DFT results

Task: estimate the hybrid DFT (HSE06) result for an O_i center in CaGa2O4 in Pna2_1 (remark: further charges may be stable).
Answer: double donor level (+2/+1) above Ev 0.17 eV, double donor level (+2/+1) below Ec 4.70 eV, donor level (+1/0) above Ev 1.08 eV, donor ionization energy (+1/0) 3.79 eV, transition level (0/-2) above Ev 3.00 eV and transition level (0/-2) below Ec 1.87 eV

Task: estimate the DFT (PBEsol) result for Lu4CS2 in Cmmm.
Answer: incompressibility 92 GPa

Task: estimate the DFT (r2SCAN) result for Y8CN3S3 in R-3m.
Answer: incompressibility 112 GPa

Task: estimate the r2SCAN+rVV10 result for amorphous Te-Sb-As-Se (19 at.% Sb, 9 at.% As and 7 at.% Se, balance Te) (remark: a learned potential made the glass).
Answer: phonon heat capacity Cv(500 K) in the harmonic approximation 0.209 kJ/(kg K) and phonon heat capacity Cv(600 K) in the harmonic approximation 0.209 kJ/(kg K)

Task: estimate the DFT (r2SCAN) result for KSrVO4 in P2_12_12_1.
Answer: occupation n_3p per K atom 6.0, normalized first moment of the occupied K 3p projected density of states about the VBM -11.41 eV, occupation n_3d per V atom 3.0, normalized first moment of the occupied V 3d projected density of states about the VBM -2.71 eV, occupation n_2p per O atom 5.0 and normalized first moment of the occupied O 2p projected density of states about the VBM -1.62 eV

Task: estimate the DFT (r2SCAN) result for Ta2NbFe8Ga in P3m1.
Answer: V/N 13.2 Å^3/atom

Q: What does r2SCAN+rVV10 give for Cs3NaTh2Se6 in C2/m?
A: The distance between the nearest thorium and selenium atoms is 2.92 Å, the distance between the nearest sodium and selenium atoms is 3.08 Å and the distance between the nearest cesium and selenium atoms is 3.52 Å.

Q: What does DFT (r2SCAN) give for Sr3Pd2Au2Si4 in Immm?
A: The unscreened Drude plasma energy is 3.84 eV, the smallest principal value of unscreened ħω_p is 2.24 eV, the ħω of the lowest plasmon is 13.29 eV, the −ε′/ε″ (633 nm) is 0.61, the solar absorptance of an opaque sample is 44 % and the visible light transmittance of a 10 nm film is 47 %.

Task: estimate the DFT (r2SCAN) result for the (001) surface of TiCo2B4 in Immm (ending in Co over B).
Answer: vacuum work function 5.06 eV

Q: What does DFT (r2SCAN) give for Rh2AuBe3 in P4/mmm?
A: The Fermi-level DOS including spin-orbit effects is 0.19 per eV per atom.

Q: What does DFT (r2SCAN) give for Nb2Au3 in I4/mmm?
A: The electric field gradient Vzz at Nb is 5.03 ×10²¹ V/m², the η of the EFG at Nb is 0.00, the modulus of the niobium nuclear quadrupole coupling e²Qq/h is 38.9 MHz and the highest pure quadrupole resonance frequency of niobium is 6.48 MHz.

Task: estimate the DFT (r2SCAN) result for Ti6Ir5Ga in C2/m.
Answer: electric field gradient Vzz at Ga -1.57 ×10²¹ V/m², η of the EFG at Ga 0.22, modulus of the gallium nuclear quadrupole coupling e²Qq/h 6.47 MHz and highest pure quadrupole resonance frequency of gallium 3.26 MHz

Task: estimate the r2SCAN+rVV10 result for Y3TiBi5 in P6_3/mcm.
Answer: mean imaginary dielectric constant ε₂ due to interband transitions at wavelengths of 800 to 2500 nm 32

Q: What does hybrid DFT (HSE06) give for a NiPS(010) slab in Pca2_1 (11.0 Å film)?
A: The computed E_gap is 0.00 eV.

Task: estimate the r2SCAN with HSE06 band edges result for a Li_Si center in Rb2Li2SiO4 in P-1 (remark: further charges may be stable).
Answer: acceptor ionization energy (0/-1) 1.91 eV, acceptor level (0/-1) below Ec 3.82 eV, double acceptor level (-1/-2) above Ev 3.36 eV, double acceptor level (-1/-2) below Ec 2.37 eV, triple acceptor level (-2/-3) above Ev 4.11 eV and triple acceptor level (-2/-3) below Ec 1.62 eV

Q: What does r2SCAN+DMFT at 600 K with U = 6.9 eV and a fixed double counting give for L12 Co3Pt (u: 6.9, double counting: fixed, bands: r2scan, kelvin: 600)?
A: The spectral weight on magnetic ions normalised to the total at the poorer edge of the DMFT energy gap, assigned 0 if there is no gap or a broad band sets it is 0.00 %.